First-principles data

Compound & Space group & Functional & Conventional cell volume [Å³] & Number of formula units Z \\
\hline
YInOSe$_2$ & P4/nmm & MS1 & 214.3 & 2 \\
Sr2CaIrS6 & P21/c & optB88-vdW & 457.4 & 2 \\